Simulation summary

With a learned potential, on a structure that the potential relaxed and DFT didn't, we obtain for MoGa7In7NaF32 (P1) a volume after relaxation with a machine-learning interatomic potential instead of DFT of 14.68 Å³ per atom, a MLIP formation energy (MLIP-relaxed structure, no DFT relaxation) of -2.557 eV atom⁻¹ and an energy relative to competing phases from a machine-learning potential, on a geometry optimized with the potential but not with DFT of 56 meV/atom.